Calculated properties

1. rhombohedral InKC₂O₆ (R3̄, No. 148): DFT-r2SCAN conventional cell volume (hexagonal axes) 396.4 Å³, number of formula units Z 3
2. rhombohedral Ru₂GeO (R3m, No. 160): MACE-MPA-0 (machine-learned potential) conventional cell volume (hexagonal axes) 145.2 Å³, number of formula units Z 3
3. rhombohedral PtPdH₆ (R3̄, No. 148): DFT-PBEsol conventional cell volume (hexagonal axes, 24 atoms) 194.1 Å³
4. monoclinic Al₄Pt₇Ni (Pm, No. 6): PET-OMat-S (machine-learned potential) conventional cell volume 174.3 Å³, number of atoms in the cell 12, volume per atom 14.53 Å³
5. Sr3Al2S6 (I4/mmm): vdW-DF-cx conventional cell volume (22 atoms) 510.6 Å³
6. orthorhombic AlIn₄N₂Sb₃ (Imm2, No. 44): DFT-r2SCAN conventional cell volume 491.4 Å³, number of atoms in the cell 20
7. tetragonal PbGe₇ (I4̄2m, No. 121): GFN1-xTB (tight binding) conventional cell volume 417.3 Å³, number of atoms in the cell 16, volume per atom 26.08 Å³
8. orthorhombic SnAl₄SiO₁₀ (Amm2, No. 38): DFT-PBEsol conventional cell volume 324.8 Å³, number of formula units Z 2
9. cubic Co (Fm3̄m, No. 225): DFT-r2SCAN conventional cell volume (4 atoms) 43.40 Å³
10. tetragonal CuHfLi₂ (P4/nmm, No. 129): DFT-r2SCAN conventional cell volume 143.2 Å³, number of atoms in the cell 8
11. BaCoZnAl (R3m): DFT-PBEsol conventional cell volume (hexagonal axes, Z = 3) 264.9 Å³, volume per atom 22.08 Å³
12. monoclinic Au₂Sr₄O (P2₁/m, No. 11): DFT-r2SCAN conventional cell volume 446.6 Å³, number of formula units Z 2